Formula & Space group & System & Theory & Result \\
\hline
Fr$_2$LuAgBr$_6$ & Fm$\bar{3}$m & - & GGA-PBEsol & min. optical phonon freq. at Γ (imag. as negative) 20.28 cm⁻¹; average high-frequency dielectric constant 3.924; direction-averaged n(0) 1.981; n$_e$ − n$_o$ 0.000 \\
Mg4Rh7Ge6 & Im-3m & - & r²SCAN & lightness (L*) 78; CIE a* 0.00; b* coordinate in CIELAB colour space -1; colour coordinate C* (CIELAB) 1 \\
C$_2$H$_8$NNaO$_6$P$_2$ & P$\bar{1}$ & holes & HSE06+SOC & peak τ-scaled power factor σS²/τ at 300 K 7.8 ×10¹⁰ W/(m K² s); peak τ-scaled power factor σS²/τ at 600 K 12 ×10¹⁰ W/(m K² s) \\
NbMoInC & P$\bar{3}$m1 & - & r²SCAN & cell volume per atom 15.2 Å³ per atom \\